Simulation summary

r2SCAN meta-GGA predicts that cubic RhNiHfMg (F-43m) has a dip position in the reflection spectrum of 640 nm and a R at the reflectance dip of 33 %.
r2SCAN+rVV10 with HSE06 band edges predicts that P-4m2 Ga2AsP(112) [zincblende (110)] on I-42d ZnSiAs2(110), fit 2 (remark: not checked against measurements) has a barrier height for holes going from the film to the substrate of -0.04 eV and a barrier height for electrons going from the substrate to the film of 0.03 eV.
the study of a defect in HSE06 (with r2SCAN+rVV10's lattice and size correction) predicts that chromium at the cadmium position in tetragonal Cd4TeSe2S (I-42m) has a donor level below the CBM (HSE06) of 1.23 eV and a HSE06 depth of the defect's deepest level from the nearer band edge of 0.34 eV.
r2SCAN meta-GGA gives ThCr2Si2-type Co2SrSi2 (I4/mmm) a G-modulus of 68 GPa and a Young's modulus of 160 GPa.